Within rev-vdW-DF2, β-PbO in Pbcm is found to have an interlayer sliding barrier of 3.05 meV/Å^2 and an interlayer slip barrier (harder-to-shear interface if there are two) of 3.05 meV/Å^2. SiTe in Cmc21 was studied in r²SCAN+D4, where its interlayer sliding barrier equals 5.22 meV/Å^2 and its interlayer slip barrier (harder-to-shear interface if there are two) equals 5.22 meV/Å^2.